Calculated properties

crystal & space group & theory & remark & result \\
\hline
potassium barium neptunium oxide (K3Ba2NpO6) & #12 & r2SCAN & - & average electron effective mass 11.00 m₀ \\
tantalum manganese sulfide (TaMn3S8) & #166 & rVV10 & doubtful: the cell and its end members may not have kept one structure & formation energy referenced to the R-3m phases of MnS2 and TaS2 2.031 meV/atom \\